Formula & Symmetry & Functional & Remark & Result \\
\hline
Ti2RuP3 & R-3c & r2SCAN & - & net moment per formula unit 0.00 μB \\
Mn₃Dy₂Si₅ & P4/mnc, tetragonal & r2SCAN & 4f moments left out; the magnetic order is undecided & total spin moment per formula unit 1.75 μB \\
CsCl-type IrHf & - & PBE & - & total magnetic moment 0.00 μB/formula unit \\
MoBO₃ & Cmcm, orthorhombic & r2SCAN+U & - & net magnetic moment 0.00 μB/formula unit \\
scandium arsenate & P2₁/c, monoclinic & r2SCAN+rVV10 & - & net moment 0.00 μB/formula unit \\
SnCaTeO₆ & P312, trigonal & HSE06 & - & magnetic moment per formula unit 0.00 μB \\
LiOsMoO6 & P42nm & r2SCAN & - & net moment 0.00 μB/formula unit \\
Ga₄Ru₃Mn₂ & P3̄m1, trigonal & r2SCAN & - & magnetic moment per formula unit 0.00 μB \\
Ga₄Mn₃LaO₁₂ & Im3̄, cubic & r2SCAN+U & - & total magnetic moment 0.00 μB per formula unit \\
InSiS₃ & R3̄, rhombohedral & HSE06 & - & total spin moment 0.00 μB per formula unit \\
Ga₂NiCo & Fm3̄m, cubic & r2SCAN & - & magnetic moment per formula unit 1.37 μB \\
TiAlLaSrO₆ & I4̄, tetragonal & r2SCAN & - & total magnetic moment 0.00 μB per formula unit \\
Na4CdP2 & R-3m & r2SCAN & - & magnetic moment 0.00 μB/formula unit \\
MnPt3O6 & Cmmm & PBEsol+SOC & not the ground state & magnetic moment per formula unit 4.90 μB \\
CoTi & Pm3̄m, cubic & PBEsol & the magnetic order is undecided & total magnetic moment 0.7 μB per formula unit \\
VGa₂LiN₄ & Pmn2₁, orthorhombic & r2SCAN & - & magnetic moment 0.00 μB/formula unit \\
Al₃CoIr₂ & P4/mmm, tetragonal & r2SCAN & - & magnetic moment 0.42 μB per formula unit \\
Ta₂Si₂N₅ & P6₃/mmc, hexagonal & r2SCAN & the magnetic order is undecided & magnetic moment 0.67 μB per formula unit \\
Mn₃ZnO₇ & R3̄, rhombohedral & PBE & - & total spin moment per formula unit 9.00 μB \\
WHfRa₂O₆ & P4/mbm, tetragonal & r2SCAN+U & - & magnetic moment 0.00 μB/formula unit \\
AlTh₂H₄ & I4/mcm, tetragonal & r2SCAN & - & total magnetic moment 0.00 μB per formula unit \\
InCeSrCl₆ & P3̄1c, trigonal & r2SCAN+U & - & total spin moment per formula unit 1.00 μB \\
Pb3TiO6 & R3 & r2SCAN & - & magnetic moment 0.00 μB/formula unit \\
alpha-germanium monosulfide & - & r2SCAN+rVV10 & - & magnetic moment 0.00 μB per formula unit \\
NiSr₂TeO₆ & I4/m, tetragonal & WC & not the ground state & magnetic moment per formula unit 2.00 μB \\
Bi₃Pd₃Y & P3, trigonal & r2SCAN+rVV10 & - & total magnetic moment 0.00 μB/formula unit \\
BPN2F2 & P21 & r2SCAN & - & total spin moment per formula unit 0.00 μB \\
W3VS8 & P-6m2 & PBEsol & - & net moment per formula unit 0.43 μB \\
La2SnBi & Cmcm & r2SCAN & - & magnetic moment per formula unit 0.00 μB \\
scandium aluminate & Cmc2₁, orthorhombic & r2SCAN & - & magnetic moment 0.00 μB/formula unit \\
TiCo4Ga & F-43m & PBEsol+SOC & - & net magnetic moment 3.28 μB per formula unit \\
Cr2Mo3O12 & R-3 & r2SCAN & - & net moment 0.00 μB/formula unit \\